First-principles data

MS-B86bl gives LiAg2NbSe4 (P-42m) a volume of the unit cell (Z = 1) of 245.0 Å³.
r2SCAN gives Mg₄ThN₄ (I4/m, No. 87) a unit-cell volume (18 atoms) of 233.1 Å³.
PBEsol predicts that LaCu₂Si₂ (Fmmm, No. 69) has a conventional cell volume of 332.0 Å³ and a number of formula units Z of 4.
PBEsol gives CoPt₂ (I4/mmm, No. 139) a volume of the conventional unit cell of 81.95 Å³ and a number of formula units Z of 2.
r2SCAN+D3(BJ)-ATM+SOC predicts that La3Au3BiSbPH3 (R3) has a cell volume V (hexagonal axes) of 721.1 Å³ and a number of atoms in the cell of 36.
PBEsol gives Pb₂SSe (Fmmm, No. 69) a volume of the unit cell of 1727 Å³ and a number of formula units Z of 16.
SevenNet-l3i5 (machine-learned potential) gives Co₃Cu₃Ni₂ (P2/m, No. 10) a unit cell volume (Z = 1) of 89.10 Å³.
PBEsol predicts that ordered Sc₀.₅In₀.₅N (C2/m, No. 12) has a cell volume V of 190.0 Å³ and a number of atoms in the cell of 16.